First-principles data

crystal & symmetry & functional & result \\
\hline
Hg$_{5}$Zn$_{3}$S$_{7}$Se & #156 & Stillinger-Weber (force field) & volume of the unit cell 373.6 Å³; number of formula units Z 1; volume per atom 23.35 Å³ \\
ZrPd$_{2}$O$_{6}$ & #162 & SevenNet-l3i5 (machine-learned potential) & cell volume (9 atoms) 106.7 Å³ \\
NiHf$_{8}$Si$_{4}$Te$_{8}$ & #166 & r2SCAN & conventional cell volume (hexagonal axes) 1516 Å³; number of formula units Z 3 \\
L12 Pd3Sn & Pm-3m & TM & unit-cell volume 63.17 Å³; number of formula units Z 1; volume per atom 15.79 Å³ \\
Fe7Co2 & P-3m1 & PET-OMat-S (machine-learned potential) & unit cell volume 103.5 Å³; number of formula units Z 1 \\
CaY2Ag2Au & I4mm & r2SCAN & unit-cell volume (Z = 4) 572.7 Å³ \\
Ti$_{5}$VMn$_{4}$ & #123 & r2SCAN & cell volume 147.7 Å³; number of atoms in the cell 10; volume per atom 14.77 Å³ \\
In$_{2}$Zr(BO$_{3}$)$_{2}$ & #148 & HSE06 & unit cell volume (hexagonal axes) 526.7 Å³; number of formula units Z 3 \\
Cd$_{2}$SeTe & #115 & PBEsol & unit cell volume 123.4 Å³; number of formula units Z 1 \\
Ca4SiI3Br & P-43m & LDA & cell volume V 339.7 Å³; number of formula units Z 1 \\
YbPtGaAl & #62 & r2SCAN & conventional cell volume (16 atoms) 297.9 Å³ \\
Sc3TlC & Pm-3m & PBEsol & unit cell volume (5 atoms) 91.28 Å³ \\
ordered In$_{2.5}$Al$_{0.5}$N$_{2}$As & #156 & HSE06 & unit cell volume (12 atoms) 219.7 Å³ \\
InAlO3 & P63/mmc & PET-OMAD-S (machine-learned potential) & cell volume (10 atoms) 109.4 Å³ \\
YAgSe2 & C2/m & HSE06 & unit cell volume (16 atoms) 422.3 Å³ \\
Y3AlN & Pm-3m & r2SCAN & unit cell volume 108.5 Å³; number of atoms in the cell 5 \\